Simulation summary

ordered Mg0.5Hg0.5S0.25Te0.75 (P3m1) was studied in MACE-MPA-0+D3(BJ) (machine-learned potential), where its unit cell volume (8 atoms) equals 256.4 Å³.
Within rSCAN, AuCaP (P6_3/mmc) is found to have a volume of the unit cell of 125.7 Å³, a number of atoms in the cell of 6 and a volume per atom of 20.95 Å³.
Within r²SCAN, lead metastannate (P4mm) (remark: doubtful) is found to have a cell volume (5 atoms) of 68.61 Å³.
chalcostibite copper antimony disulfide was studied in HSE, where its unit cell volume (Z = 4) equals 336.6 Å³ and its volume per atom equals 21.04 Å³.
Within r²SCAN, Ba2Zn2P2O (C2/m) is found to have a volume of the conventional unit cell of 301.0 Å³ and a number of atoms in the cell of 14.
TiPdGe (F-43m) was studied in GGA-PBEsol, where its unit-cell volume equals 203.8 Å³ and its number of atoms in the cell equals 12.
Within LDA, SnMgLi2S4 (I-4) is found to have a conventional cell volume (16 atoms) of 342.2 Å³.
Within GGA-PBEsol, ZnZr3O (Cmcm) is found to have a unit cell volume (20 atoms) of 329.4 Å³ and a volume per atom of 16.47 Å³.
Within PBE+D3, AlGa5P6 (Cm) is found to have a unit cell volume (Z = 2) of 500.6 Å³.
Al2Pt8Te (P4/mmm) was studied in SevenNet-0 (machine-learned potential), where its cell volume equals 183.8 Å³, its number of atoms in the cell equals 11 and its volume per atom equals 16.71 Å³.
Within r²SCAN, SnVO4 (I4_1md) is found to have a unit cell volume (Z = 4) of 262.9 Å³.
LiNi4O5 (I4/m) was studied in r²SCAN, where its unit cell volume equals 174.4 Å³, its number of formula units Z equals 2 and its volume per atom equals 8.720 Å³.
spinel CdCr2Se4 (Fd-3m) was studied in revPBE+D3 (remark: D3 may have made this false), where its unit cell volume equals 1203 Å³ and its number of formula units Z equals 8.
Within PET-MAD-S 1.6+D3(BJ) (machine-learned potential), ordered HfGe0.5Si0.5O4 (P-4m2) is found to have a unit cell volume (12 atoms) of 140.6 Å³.
BiAgCd (P6_3mc) was studied in HISS, where its cell volume (Z = 2) equals 153.1 Å³.
Within r²SCAN, ZnSrGe (P6_3/mmc) is found to have a volume of the conventional unit cell of 294.8 Å³, a number of formula units Z of 4 and a volume per atom of 24.57 Å³.
Within HSEsol, lanthanum tantalate (P2_1) is found to have a unit cell volume of 320.6 Å³ and a number of formula units Z of 4.
Within GGA-PBEsol, InBi2SbTe6 (Imm2) is found to have a unit cell volume (Z = 2) of 629.4 Å³.
La5As4S (Immm) was studied in r²SCAN, where its unit-cell volume equals 579.0 Å³ and its number of formula units Z equals 2.
HfSi2O6 (C2) was studied in GGA-PBE, where its cell volume V (18 atoms) equals 275.5 Å³.
Within r2SCAN+U, PrBi8Fe7B16O48 (P1) is found to have a unit cell volume (80 atoms) of 888.8 Å³.
Within HISS+SOC, Cu2SnSb (P-6m2) is found to have a unit cell volume of 76.38 Å³ and a number of atoms in the cell of 4.
EuCaAs (I4/mmm) was studied in r²SCAN, where its unit-cell volume (12 atoms) equals 340.0 Å³ and its volume per atom equals 28.33 Å³.
ZrTi4In (Cmmm) was studied in r²SCAN, where its unit cell volume equals 227.4 Å³, its number of atoms in the cell equals 12 and its volume per atom equals 18.95 Å³.
Within HSE12s, Ag2AuSn (Cmcm) is found to have a volume of the unit cell of 314.3 Å³ and a number of formula units Z of 4.
Al3Ga2RuSc3 (P-62m) was studied in r²SCAN, where its volume of the conventional unit cell equals 158.2 Å³ and its number of formula units Z equals 1.
Within r²SCAN, Ga6N5P (P3m1) is found to have a volume of the conventional unit cell (Z = 1) of 152.2 Å³ and a volume per atom of 12.69 Å³.
VZrN2 (R-3m) was studied in GGA-PBEsol, where its volume of the unit cell (hexagonal axes) equals 121.4 Å³ and its number of formula units Z equals 3.
Within GGA-PBEsol, nickel monoaluminide (Cmcm) is found to have a volume of the unit cell (Z = 4) of 97.91 Å³.
ZrSi5C6 (P-4m2) was studied in GGA-PBEsol, where its unit cell volume equals 134.8 Å³ and its number of atoms in the cell equals 12.
Zr2Fe2Ir4CoNi3Ga4 (Fmm2) was studied in GGA-PBEsol, where its volume of the unit cell (Z = 4) equals 865.4 Å³ and its volume per atom equals 13.52 Å³.
Within AM05, Mg4RbP2As (P4/mmm) is found to have a unit cell volume of 200.2 Å³ and a number of formula units Z of 1.